Computed values

CaInRh$_2$ (#225) by r2SCAN meta-GGA -> interband ε2 (0.5 eV) 29, interband ε2 (0.75 eV) 28, interband ε2 (1 eV) 22, interband ε2 (1.25 eV) 30, interband ε2 (1.5 eV) 22, interband ε2 (2 eV) 18
Cu$_5$Ge$_2$Ni (#55) by r2SCAN meta-GGA -> interband ε2 (0.5 eV) 80, interband ε2 (0.75 eV) 40, interband ε2 (1 eV) 31, interband ε2 (1.25 eV) 25, interband ε2 (1.5 eV) 17, interband ε2 (2 eV) 11